{"compound": "KTl2SbI6", "space_group": "R3", "method": "r2SCAN+rVV10", "Vzz at the K nucleus [×10²¹ V/m²]": 0.76, "asymmetry parameter η of the K EFG tensor": 0.00, "magnitude of e²qQ/h at the K site [MHz]": 1.11, "highest zero-field quadrupole resonance frequency of the K nuclei [MHz]": 0.553, "Vzz at the Sb nucleus [×10²¹ V/m²]": -0.34, "asymmetry parameter η of the Sb EFG tensor": 0.00}
{"compound": "HgGa2Cl8", "space_group": "C2/m", "method": "r2SCAN+rVV10", "Vzz at the Ga nucleus [×10²¹ V/m²]": -5.08, "asymmetry parameter η of the Ga EFG tensor": 0.57, "magnitude of e²qQ/h at the Ga site [MHz]": 21.0, "highest zero-field quadrupole resonance frequency of the Ga nuclei [MHz]": 11.0}
{"compound": "NaLiMgCl4", "space_group": "Imma", "method": "DFT (r2SCAN)", "Vzz at the Na nucleus [×10²¹ V/m²]": 0.43, "asymmetry parameter η of the Na EFG tensor": 0.31, "magnitude of e²qQ/h at the Na site [MHz]": 1.08, "highest zero-field quadrupole resonance frequency of the Na nuclei [MHz]": 0.551, "Vzz at the Li nucleus [×10²¹ V/m²]": 0.031, "asymmetry parameter η of the Li EFG tensor": 0.17}
{"compound": "Ga4In2Ca", "space_group": "Cmcm, No. 63", "method": "DFT (r2SCAN)", "Vzz at the Ca nucleus [×10²¹ V/m²]": 0.35, "asymmetry parameter η of the Ca EFG tensor": 0.88, "magnitude of e²qQ/h at the Ca site [MHz]": 0.348, "highest zero-field quadrupole resonance frequency of the Ca nuclei [MHz]": 0.068, "Vzz at the In nucleus [×10²¹ V/m²]": -12.8, "asymmetry parameter η of the In EFG tensor": 0.48}
{"compound": "ScCoKBr6", "space_group": "C2, No. 5", "method": "r2SCAN+U+rVV10", "Vzz at the K nucleus [×10²¹ V/m²]": -0.73, "asymmetry parameter η of the K EFG tensor": 0.02, "magnitude of e²qQ/h at the K site [MHz]": 1.07, "highest zero-field quadrupole resonance frequency of the K nuclei [MHz]": 0.533, "Vzz at the Co nucleus [×10²¹ V/m²]": 7.68, "asymmetry parameter η of the Co EFG tensor": 0.21}
{"compound": "CoPt", "space_group": "P4/nmm", "method": "DFT (r2SCAN)", "Vzz at the Co nucleus [×10²¹ V/m²]": 0.58, "asymmetry parameter η of the Co EFG tensor": 0.00, "magnitude of e²qQ/h at the Co site [MHz]": 5.94, "highest zero-field quadrupole resonance frequency of the Co nuclei [MHz]": 1.27}
{"compound": "NpTl3K2S6", "space_group": "C2/m, No. 12", "method": "r2SCAN+rVV10", "Vzz at the K nucleus [×10²¹ V/m²]": 1.35, "asymmetry parameter η of the K EFG tensor": 0.34, "magnitude of e²qQ/h at the K site [MHz]": 1.97, "highest zero-field quadrupole resonance frequency of the K nuclei [MHz]": 1.00}
{"compound": "NbFeSi", "space_group": "Pnma", "method": "DFT (r2SCAN)", "Vzz at the Si nucleus [×10²¹ V/m²]": 0.43, "asymmetry parameter η of the Si EFG tensor": 0.09}
{"compound": "AgNi3CaB", "space_group": "P6/mmm, No. 191", "method": "DFT (r2SCAN)", "Vzz at the B nucleus [×10²¹ V/m²]": -0.49, "asymmetry parameter η of the B EFG tensor": 0.00, "magnitude of e²qQ/h at the B site [MHz]": 0.477, "highest zero-field quadrupole resonance frequency of the B nuclei [MHz]": 0.239}
{"compound": "Hf3ZnIn2", "space_group": "P4/mmm", "method": "DFT (r2SCAN)", "Vzz at the Zn nucleus [×10²¹ V/m²]": -4.00, "asymmetry parameter η of the Zn EFG tensor": 0.00, "magnitude of e²qQ/h at the Zn site [MHz]": 11.8, "highest zero-field quadrupole resonance frequency of the Zn nuclei [MHz]": 3.54, "Vzz at the In nucleus [×10²¹ V/m²]": -13.5, "asymmetry parameter η of the In EFG tensor": 0.00}
{"compound": "SnGaMn", "space_group": "I4/mmm, No. 139", "method": "DFT (r2SCAN)", "Vzz at the Mn nucleus [×10²¹ V/m²]": 1.01, "asymmetry parameter η of the Mn EFG tensor": 0.60, "magnitude of e²qQ/h at the Mn site [MHz]": 8.06, "highest zero-field quadrupole resonance frequency of the Mn nuclei [MHz]": 2.28, "Vzz at the Ga nucleus [×10²¹ V/m²]": -2.44, "asymmetry parameter η of the Ga EFG tensor": 0.00}
{"compound": "CuBe2GaSe4", "space_group": "I-42m", "method": "DFT (r2SCAN)", "Vzz at the Se nucleus [×10²¹ V/m²]": 13.4, "asymmetry parameter η of the Se EFG tensor": 0.74}
{"compound": "Al2Pd8Ge", "space_group": "Immm, No. 71", "method": "DFT (r2SCAN)", "Vzz at the Al nucleus [×10²¹ V/m²]": -0.31, "asymmetry parameter η of the Al EFG tensor": 0.59, "magnitude of e²qQ/h at the Al site [MHz]": 1.10, "highest zero-field quadrupole resonance frequency of the Al nuclei [MHz]": 0.310, "Vzz at the Ge nucleus [×10²¹ V/m²]": 2.36, "asymmetry parameter η of the Ge EFG tensor": 0.18}
{"compound": "InRh2Si", "space_group": "Pmmn, No. 59", "method": "DFT (r2SCAN)", "Vzz at the Rh nucleus [×10²¹ V/m²]": 8.47, "asymmetry parameter η of the Rh EFG tensor": 0.74, "Vzz at the In nucleus [×10²¹ V/m²]": -12.1, "asymmetry parameter η of the In EFG tensor": 0.02, "magnitude of e²qQ/h at the In site [MHz]": 227, "highest zero-field quadrupole resonance frequency of the In nuclei [MHz]": 37.8}
{"compound": "Pd12V3Nb", "space_group": "P4/mmm, No. 123", "method": "DFT (r2SCAN)", "Vzz at the Nb nucleus [×10²¹ V/m²]": -0.35, "asymmetry parameter η of the Nb EFG tensor": 0.00, "magnitude of e²qQ/h at the Nb site [MHz]": 2.67, "highest zero-field quadrupole resonance frequency of the Nb nuclei [MHz]": 0.446}
{"compound": "A15 CoV3", "method": "DFT (r2SCAN)", "Vzz at the V nucleus [×10²¹ V/m²]": 3.49, "asymmetry parameter η of the V EFG tensor": 0.00, "magnitude of e²qQ/h at the V site [MHz]": 4.39, "highest zero-field quadrupole resonance frequency of the V nuclei [MHz]": 0.941, "Vzz at the Co nucleus [×10²¹ V/m²]": 0.00}
{"compound": "ZnWTi2", "space_group": "P4/mmm, No. 123", "method": "DFT (r2SCAN)", "Vzz at the Zn nucleus [×10²¹ V/m²]": 1.24, "asymmetry parameter η of the Zn EFG tensor": 0.00, "magnitude of e²qQ/h at the Zn site [MHz]": 3.65, "highest zero-field quadrupole resonance frequency of the Zn nuclei [MHz]": 1.09}
{"compound": "Ga4Ti2Zr", "space_group": "I4/mmm, No. 139", "method": "DFT (r2SCAN)", "Vzz at the Zr nucleus [×10²¹ V/m²]": 8.79, "asymmetry parameter η of the Zr EFG tensor": 0.00, "magnitude of e²qQ/h at the Zr site [MHz]": 37.4, "highest zero-field quadrupole resonance frequency of the Zr nuclei [MHz]": 11.2, "Vzz at the Ti nucleus [×10²¹ V/m²]": -3.81, "asymmetry parameter η of the Ti EFG tensor": 0.00}
{"compound": "AlGaCdS4", "space_group": "I-4, No. 82", "method": "DFT (r2SCAN)", "Vzz at the Cd nucleus [×10²¹ V/m²]": 4.33, "asymmetry parameter η of the Cd EFG tensor": 0.00, "Vzz at the Ga nucleus [×10²¹ V/m²]": -0.71, "asymmetry parameter η of the Ga EFG tensor": 0.00, "magnitude of e²qQ/h at the Ga site [MHz]": 2.94, "highest zero-field quadrupole resonance frequency of the Ga nuclei [MHz]": 1.47}
{"compound": "Zr2RbSe6", "space_group": "Immm, No. 71", "method": "r2SCAN+rVV10", "Vzz at the Rb nucleus [×10²¹ V/m²]": -5.38, "asymmetry parameter η of the Rb EFG tensor": 0.08, "magnitude of e²qQ/h at the Rb site [MHz]": 17.4, "highest zero-field quadrupole resonance frequency of the Rb nuclei [MHz]": 8.69, "Vzz at the Zr nucleus [×10²¹ V/m²]": 0.70, "asymmetry parameter η of the Zr EFG tensor": 0.48}
{"compound": "PbAg2Cl6", "space_group": "C2/c, No. 15", "method": "r2SCAN+rVV10", "Vzz at the Ag nucleus [×10²¹ V/m²]": 6.50, "asymmetry parameter η of the Ag EFG tensor": 0.06, "Vzz at the Pb nucleus [×10²¹ V/m²]": -13.3, "asymmetry parameter η of the Pb EFG tensor": 0.52}
{"compound": "SnIr2LaSb", "space_group": "P4/nmm, No. 129", "method": "DFT (r2SCAN)", "Vzz at the Sb nucleus [×10²¹ V/m²]": -12.1, "asymmetry parameter η of the Sb EFG tensor": 0.00, "magnitude of e²qQ/h at the Sb site [MHz]": 159, "highest zero-field quadrupole resonance frequency of the Sb nuclei [MHz]": 47.6}
{"compound": "Y2CoCu", "space_group": "Amm2", "method": "DFT (r2SCAN)", "Vzz at the Co nucleus [×10²¹ V/m²]": 3.94, "asymmetry parameter η of the Co EFG tensor": 0.84, "magnitude of e²qQ/h at the Co site [MHz]": 40.0, "highest zero-field quadrupole resonance frequency of the Co nuclei [MHz]": 7.92, "Vzz at the Cu nucleus [×10²¹ V/m²]": -6.35, "asymmetry parameter η of the Cu EFG tensor": 0.23}
{"compound": "ordered Hf0.5Zr1.5CTe", "space_group": "P3m1, No. 156", "method": "DFT (r2SCAN)", "Vzz at the Hf nucleus [×10²¹ V/m²]": 8.05, "asymmetry parameter η of the Hf EFG tensor": 0.00, "magnitude of e²qQ/h at the Hf site [MHz]": 656, "highest zero-field quadrupole resonance frequency of the Hf nuclei [MHz]": 141}